Q: What does r²SCAN+rVV10 give for K5PaS5 [C2/m]?
A: The energy above hull (E_hull) is 40 meV/atom, the cohesive energy (E_coh) is 4.02 eV per atom, the density is 2.87 g/cm³ and the DFT+SOC formation energy is -1.585 eV per atom.

Q: What does DFT-r2SCAN give for the (110) surface of YCu4Al8 [I4/mmm] (ending in half a plane of YCu2 over 2 Al)?
A: The direction-averaged surface stress (tensile positive) is 1.1 N/m.

Q: What does r²SCAN+rVV10 with HSE06 band edges give for a V_{Cd} center in orthorhombic CdMg2S2Se [No. 36] (in the growth regime where the defect forms most readily)?
A: The charge-state -2 formation energy (E_F at the VB maximum) is 5.77 eV.

Task: estimate the DFT-r2SCAN result for monoclinic HfO6Si2 [No. 15].
Answer: Si–O nearest-neighbor distance 1.61 Å and Hf–O nearest-neighbor distance 1.96 Å